According to r²SCAN, Y4Pd3Ag (Pmm2) has an absorption of a small sphere in water (400 to 700 nm) of 26 μm²/μm³ and an absorption of a small sphere in water (700 to 1350 nm) of 7.0 μm²/μm³.
At the r²SCAN level, Sc2Rh2O7 (Fd-3m) shows an absorption of a small sphere in water (400 to 700 nm) of 1.8 μm²/μm³ and an absorption of a small sphere in water (700 to 1350 nm) of 6.6 μm²/μm³.